LaYI2Cl4 [#155] | HSE06 | conventional cell volume (hexagonal axes): 3289 Å³ | number of atoms in the cell: 72
Mo-Ag-Ni compound MoAgNi2 [#139] | WC | conventional cell volume (Z = 2): 104.6 Å³